TiAlTa2C4 (P2/m, no. 10) / rVV10 / enthalpy of formation: -0.43 eV per atom
Sr2Co2Si2C (C2/m, no. 12) / r²SCAN / enthalpy of formation: -0.31 eV per atom
AgAuCd2Ga2Te6 (P1, no. 1) / r2SCAN+D4 / enthalpy of formation: -0.34 eV per atom
GaF3 (R-3c) / PET-MAD (a learned potential that was trained on r2SCAN), at its own relaxed structure and not DFT's / enthalpy of formation: -2.91 eV per atom [measured: formation enthalpy -1163 kJ/mol (298 K)]
HfAuIn (F-43m) / PBEsol / enthalpy of formation: -0.45 eV per atom
SrAs2 (Pnma, no. 62) / r2SCAN+rVV10 / enthalpy of formation: -0.92 eV per atom
ordered In0.8Al0.2Sb (R3m, no. 160) / OFR2 / enthalpy of formation: -0.18 eV per atom
BaSb2B2O7 (R32, no. 155) / r²SCAN / enthalpy of formation: -2.27 eV per atom
NbSe4 (P4/mcc, no. 124) / r2SCAN+rVV10 / enthalpy of formation: -0.62 eV per atom
CsNi14Al8P2 (P4/mmm, no. 123) / r²SCAN / enthalpy of formation: -0.57 eV per atom
Li4Sr2PbSn (Pmm2) / r²SCAN / enthalpy of formation: -0.54 eV per atom
GaAlS3 (Cmc21) / rVV10 / enthalpy of formation: -0.99 eV per atom
BiAs2PO6 (P-1, no. 2) / r2SCAN+rVV10 / enthalpy of formation: -1.45 eV per atom
ReSn4 (I4/mmm, no. 139) / PET-OMat-S (machine-learned potential) / enthalpy of formation: 0.21 eV per atom
Ba2Zn4SnSi3 (P-4m2, no. 115) / r²SCAN / enthalpy of formation: -0.34 eV per atom
Cs2PbClI4Br (I4mm, no. 107) / BLYP (remark: doubtful: it includes the strain energy of another functional's geometry) / enthalpy of formation: -1.01 eV per atom